Computed values

| compound | space group | method | result |
|---|---|---|---|
| LiH₂PO₂ (lithium hypophosphite) | C2/m | r2SCAN+D4 | total spin moment 0.00 μB per formula unit |
| Ga2SiO5 | Cmc21 | DFT-r2SCAN | net magnetic moment 0.00 μB/formula unit |